With r2SCAN+U, we obtain for MnTi3O8 [P63mc] a N_V (300 K) of 3.5e+20 cm^-3, a valence-band separation E_v1 − E_v2 within the VBM spin channel of 0.00 eV and an energy distance to the opposite-spin VBM of 0.14 eV.
Calculations on Li₂CeN₂ [P-3m1] with r2SCAN yield an rms vibrational amplitude of lithium along a single axis at T = 0 K of 0.085 Å, an rms vibrational amplitude of cerium along a single axis at T = 0 K of 0.031 Å and an rms vibrational amplitude of nitrogen along a single axis at T = 0 K of 0.061 Å.
Calculations on YNbRh₂Sb₂ [Pmn2₁] with r2SCAN yield an elastic modulus c11 of 218 GPa, an elastic modulus c12 of 87.9 GPa, an elastic modulus c13 of 91.4 GPa, an elastic modulus c22 of 201 GPa, an elastic modulus c23 of 86.2 GPa and an elastic modulus c33 of 217 GPa.
With r2SCAN+rVV10, we obtain for InPO₃ [P-42₁c] a distance to the convex hull of 182 meV/atom, an E_coh of 4.87 eV per atom and a mass density of 4.11 g/cm^3.
Calculations on AgGa₅Se₈ [P-42m] with HSE06 yield a calculated energy band gap of 1.5 eV.
Experimentally, BaO (Fm-3m) has a refractive index of 1.98 (rock-salt, at 589 nm). Calculations on rock-salt BaO [Fm-3m] with r2SCAN0 (remark: of the electrons alone, at long wavelengths) yield a refr. index of 1.87 and a birefringence of 0.000.
Calculations on SnGeP₂ [Ima2] with r2SCAN yield a number of electrons in occupied 5s states per Sn atom of 1.5, a mean energy of the filled tin 5s states measured from the Fermi level of -7.33 eV, a number of electrons in occupied 5p states per Sn atom of 2.1, a number of electrons in occupied 4s states per Ge atom of 1.6, a mean energy of the filled germanium 4s states measured from the Fermi level of -8.26 eV and a number of electrons in occupied 4p states per Ge atom of 2.3.
Calculations on a manganese atom occupying a tin lattice site (Mn_Sn) in Zn₂SnSe₄ [I-4] with r2SCAN+rVV10 with HSE06 band edges yield a N_unpaired (q = +1) of 2, a N_unpaired (q = 0) of 3, a N_unpaired (q = -1) of 4 and a N_unpaired (q = -2) of 5.
With r2SCAN, we obtain for SrLaY₂Ru [P4/mmm] an unscreened plasma frequency of 2.52 eV, a root-mean-square Fermi velocity of 3.53 ×10⁵ m/s, a λ × ρ_0 of 29.3 ×10⁻¹⁶ Ω m², a plasma frequency along the direction where it is lowest of 2.27 eV, a ħω_p (max) of 2.95 eV and a resistivity–mean free path product along the best axis of 21.1 ×10⁻¹⁶ Ω m².
Calculations on NaTl(SO₄)₂ [C2/m] with r2SCAN yield a m_e*[010] of 0.62 m₀, a m_e* along a of 1.9 m₀ and a m_e* along c of 5.1 m₀.
Calculations on BaSeS2 [C2/c] with r2SCAN+rVV10 yield a CBM effective mass of 0.44 m₀.
With r2SCAN, we obtain for Ca₂RuInN [P4/mmm] a heat of formation of -0.6 eV per atom.
With r2SCAN, we obtain for Ca₂Ru₂Al [Immm] an absolute value of the nuclear quadrupole coupling constant of ruthenium of 109 MHz, a highest nuclear quadrupole resonance frequency of ruthenium of 32.4 MHz, a principal component of the electric field gradient at the aluminum site of 4.14 ×10²¹ V/m², a η_Q(Al) of 0.59, an absolute value of the nuclear quadrupole coupling constant of aluminum of 14.7 MHz and a highest nuclear quadrupole resonance frequency of aluminum of 4.15 MHz.
With r2SCAN+U+rVV10, we obtain for V₃O₇ [Pmmn] (temp. 300 K) a median mean free path of heat-carrying phonons of 37 nm, a median v_g of heat-carrying phonons of 3.5 km/s and a median lifetime of heat-carrying phonons of 10 ps.
Calculations on CsMgPuTe₃ [Cmcm] with r2SCAN+rVV10 yield a hole effective mass along c of 0.29 m₀, a hole eff. mass (a direction) of 1.3 m₀ and a hole eff. mass (b direction) of 14 m₀.
With r2SCAN, we obtain for the (001) NaAlF₄ surface [Cmcm] (half a plane of F termination above NaAlF) a surface formation energy of 0.7 J/m^2.
As measured, BaTa2O6 (tetragonal, P4/mbm) has a band gap of 3.8 eV. Calculations on BaTa₂O₆ [P-31m] with HSE06 yield a calculated lowest direct band-gap energy E_dir of 5.525 eV.
With HSE06, we obtain for PdTeICl [P-1] a calculated monolayer bandgap E_g of 1.58 eV.
With HSE06 with spin–orbit coupling, we obtain for holes in Sr2PtTeO6 [C2/m] a thermopower S with 1e+18 carriers/cm³ at 900 K of 792 uV/K, a thermopower S with 1e+19 carriers/cm³ at 900 K of 593 uV/K, a thermopower S with 1e+20 carriers/cm³ at 900 K of 395 uV/K and a thermopower S with 1e+21 carriers/cm³ at 900 K of 196 uV/K.
Calculations on Cs2Ni3RhF12 [R-3m] with HSE06 yield a largest absolute integrated magnetization in any Ni atomic sphere of 1.58 Bohr magnetons.
With HSE06 with spin–orbit coupling, we obtain for electron carriers in TaAs₂ [C2/m] a peak τ-scaled power factor σS²/τ at 900 K under the constraint abs(S) ≥ 100 μV K⁻¹ of 41 ×10¹⁰ W/(m K² s).
Calculations on Sn₅W₈O₂₂ [P6₃/m] with HSE06 yield a calculated minimum direct energy gap of 2.38 eV and a calculated E_g (with SOC) of 2.28 eV.
With r2SCAN+rVV10, we obtain for MgSb₂Te₄ [R-3m] a mass density of 5.92 g/cm^3, an energy above the lowest-energy combination of other phases of 18 meV/atom and an E_coh of 2.86 eV per atom.
With r2SCAN shifted to the HSE06 gap, we obtain for Na2HoTmS4 [P2/m] a refractive index in the long-wavelength limit of 2.21, an ε_inf of 4.89, an optical constant n at 589 nm of 2.31, a long-wavelength birefringence of 0.112, a 589 nm birefringence of 0.139 and an Abbe no. of 16.
With r2SCAN, we obtain for FeB₂ [Pnma] a mass density of 6.06 g/cm^3, an energy above the lowest-energy combination of other phases of 40 meV/atom and an E_coh of 5.82 eV per atom.
Calculations on RhPd₂Bi [P4/mmm] with r2SCAN yield an imaginary dielectric function ε_2 (interband only) at 0.5 eV of 43, an imaginary dielectric function ε_2 (interband only) at 0.75 eV of 45, an imaginary dielectric function ε_2 (interband only) at 1 eV of 57, an imaginary dielectric function ε_2 (interband only) at 1.25 eV of 50, an imaginary dielectric function ε_2 (interband only) at 1.5 eV of 36 and an imaginary dielectric function ε_2 (interband only) at 2 eV of 34.
Calculations on I-42d MgGeP₂(100) grown on F-43m AlP(100), coincidence cell 2 with r2SCAN+rVV10 yield a closest approach of atoms across the junction of 2.35 Å.
Calculations on the (100) MgPt₅P surface [P4/mmm] (half a plane of MgPt₂ termination above Pt₃P) with r2SCAN yield a surface formation energy of 2.1 J/m^2.
Calculations on Y3Se4 [C2/m] with r2SCAN+rVV10 yield an elastic shear modulus of 35 GPa and a Young's modulus E of 86 GPa.
Calculations on Cd₂Zn₂S₃Te [R3m] ((0001) in-plane biaxial strain of -3%) with r2SCAN (remark: without LO-TO splitting) yield a top zone-centre optical mode of 339 1/cm.
With r2SCAN+U, we obtain for Li2VF6 [P42/mnm] a B_0 of 57 GPa.
With r2SCAN+U shifted to the HSE06 gap, we obtain for Rb₅Ti₂F₁₂ [P1] a calculated excess of the optical onset over the energy gap of 4.76 eV, a photon energy at which the direct absorption coefficient reaches 10 μm⁻¹ of 7.17 eV, a direct optical absorption coefficient α at λ = 589 nm of 0.00 per μm and an ideal solar conversion efficiency of a 0.5 micron thick PV cell without phonon-assisted absorption of 1.2 %.